Simulation summary

## Rb2LiRhBr6 (space group P-3m1)
PBEsol results
polycrystalline shear modulus in the Voigt-Reuss-Hill approximation: 4.87 GPa
VRH-averaged elastic modulus E: 12.85 GPa
elastic stiffness constant C11: 27.66 GPa
elastic stiffness constant C12: 8.79 GPa
elastic stiffness constant C13: 3.01 GPa

## KNbTe2 (space group R-3m, #166)
r²SCAN results
remark: the magnetic order is undecided
maximum local magnetic moment: 1.32 Bohr magnetons
μ0M: 0.00 T
magnitude of the spin polarisation of the Fermi-level density of states: 0.00 %